Q: What does r²SCAN give for As3 Ca3 Ni2 (Cmcm, no. 63)?
A: The real part of the dielectric function at 633 nm is 1.7 and the imaginary part of the dielectric function at 633 nm is 6.7.

Q: What does r²SCAN give for CaY3Au4 (R-3m)?
A: The real part of the dielectric function at 633 nm is -4.6 and the imaginary part of the dielectric function at 633 nm is 4.8.

Task: estimate the r²SCAN result for Sc4Sb2O (I4/mmm).
Answer: real part of the dielectric function at 633 nm 1.5 and imaginary part of the dielectric function at 633 nm 7.3

Task: estimate the r²SCAN result for Ag4 In5 Sr2 (Immm, no. 71).
Answer: real part of the dielectric function at 633 nm -12 and imaginary part of the dielectric function at 633 nm 20